First-principles data

Compound & Symmetry & Method & Unit-cell volume (80 atoms) [Å³] \\
\hline
intermetallic Cu$_{3}$InAlBi$_{3}$ & P$\bar{1}$ & r²SCAN+rVV10 & 1866 \\